Simulation summary

Y3Zn3Ge2 in Cmcm, no. 63 by r²SCAN → ρλ along the worst axis 39.7 ×10⁻¹⁶ Ω m²